Simulation summary

AgVO$_{2}$(IO$_{3}$)$_{2}$ (Pccn, orthorhombic) was studied in revPBE (remark: it relaxed far from the starting structure), where its average volume per atom equals 18.2 A^3/atom.